First-principles data

NiVO₄ (space group Cmcm)
functional: r2SCAN+U
unit cell volume (24 atoms): 267.8 Å³

TaWMo₂ (space group Cmm2)
functional: r2SCAN meta-GGA
unit cell volume: 129.7 Å³
number of formula units Z: 2

Ga₄Al₃N₂As₅ (space group Imm2)
functional: PET-OMAD-S (machine-learned potential)
volume of the conventional unit cell (28 atoms): 526.9 Å³

Na₂SrSnCl₆ (space group R3)
functional: DFT (PBEsol)
unit cell volume (hexagonal axes, 30 atoms): 834.6 Å³